Computed values

- CsTiSe₂S (space group P1̄): r²SCAN+rVV10 electron DOS mass mde 3.6 m₀, effective density of states in the conduction band at 300 K 1.7e+20 cm⁻³, energy distance from the lowest conduction band to the next 0.16 eV, hole effective mass mh* 1.5 m₀, DOS effective mass m*_DOS (holes) 3.8 m₀, Nv at 300 K 1.8e+20 cm⁻³
- (NH₄)₂MoCl₆ (space group C2/m): r²SCAN+U+rVV10 electron DOS mass mde 2.6 m₀, effective density of states in the conduction band at 300 K 1e+20 cm⁻³, E(next same-spin CB) − E(lowest CB) 1.15 eV, hole effective mass mh* 12 m₀, DOS effective mass m*_DOS (holes) 11 m₀, Nv at 300 K 9.4e+20 cm⁻³
- Sr₂Sc₂O₅ (space group P4/mmm): r2SCAN meta-GGA electron DOS mass mde 0.78 m₀, effective density of states in the conduction band at 300 K 1.7e+19 cm⁻³, energy distance from the lowest conduction band to the next 2.68 eV, hole effective mass mh* 1.3 m₀, DOS effective mass m*_DOS (holes) 2.4 m₀, Nv at 300 K 9.1e+19 cm⁻³
- MgZnCoF₆ (space group P3̄1c): r²SCAN+U electron DOS mass mde 27 m₀, effective density of states in the conduction band at 300 K 3.4e+21 cm⁻³, E(next same-spin CB) − E(lowest CB) 0.00 eV, ΔE from CBM to opposite-spin CBM 0.22 eV, DOS effective mass m*_DOS (holes) 41 m₀, Nv at 300 K 6.6e+21 cm⁻³
- RbCrP2Se6S (space group C2): r²SCAN+rVV10 electron DOS mass mde 3.8 m₀, effective density of states in the conduction band at 300 K 1.8e+20 cm⁻³, E(next same-spin CB) − E(lowest CB) 0.00 eV, hole effective mass mh* 2.7 m₀, DOS effective mass m*_DOS (holes) 3.9 m₀, Nv at 300 K 1.9e+20 cm⁻³
- BaLa4Ti4O15 (space group P-3c1): r2SCAN meta-GGA electron DOS mass mde 9.2 m₀, effective density of states in the conduction band at 300 K 7e+20 cm⁻³, energy distance from the lowest conduction band to the next 0.00 eV, hole effective mass mh* 2.9 m₀, DOS effective mass m*_DOS (holes) 7.1 m₀, Nv at 300 K 4.7e+20 cm⁻³
- ZnAl₂Se₄ (space group P4̄2m): r2SCAN meta-GGA electron DOS mass mde 0.21 m₀, effective density of states in the conduction band at 300 K 2.5e+18 cm⁻³, energy distance from the lowest conduction band to the next 0.28 eV, hole effective mass mh* 0.90 m₀, DOS effective mass m*_DOS (holes) 5.0 m₀, Nv at 300 K 2.8e+20 cm⁻³
- Ca₂N₂I (space group C2/c): r2SCAN meta-GGA electron DOS mass mde 3.2 m₀, effective density of states in the conduction band at 300 K 1.4e+20 cm⁻³, E(next same-spin CB) − E(lowest CB) 0.10 eV, hole effective mass mh* 3.4 m₀, DOS effective mass m*_DOS (holes) 4.1 m₀, Nv at 300 K 2.1e+20 cm⁻³
- Li₃PdNp₂S₆ (space group C2/m): r2SCAN meta-GGA electron DOS mass mde 11 m₀, effective density of states in the conduction band at 300 K 9e+20 cm⁻³, E(next same-spin CB) − E(lowest CB) 0.03 eV, hole effective mass mh* 6.4 m₀, DOS effective mass m*_DOS (holes) 6.8 m₀, Nv at 300 K 4.5e+20 cm⁻³
- TlAtCl₄ (space group Fddd): r²SCAN+rVV10 electron DOS mass mde 2.6 m₀, effective density of states in the conduction band at 300 K 1e+20 cm⁻³, energy distance from the lowest conduction band to the next 0.00 eV, hole effective mass mh* 2.6 m₀, DOS effective mass m*_DOS (holes) 4.3 m₀, Nv at 300 K 2.2e+20 cm⁻³
- C₁₂H₁₂CuN₂O₆S (space group C2/c): r²SCAN+rVV10 electron DOS mass mde 19 m₀, effective density of states in the conduction band at 300 K 2.1e+21 cm⁻³, E(next same-spin CB) − E(lowest CB) 0.00 eV, ΔE from CBM to opposite-spin CBM 0.42 eV, hole effective mass mh* 20 m₀, DOS effective mass m*_DOS (holes) 11 m₀
- Cs₃PaSe₈ (space group I4̄2m): r²SCAN+rVV10 electron DOS mass mde 12 m₀, effective density of states in the conduction band at 300 K 9.9e+20 cm⁻³, energy distance from the lowest conduction band to the next 0.00 eV, hole effective mass mh* 1.5 m₀, DOS effective mass m*_DOS (holes) 2.3 m₀, Nv at 300 K 8.5e+19 cm⁻³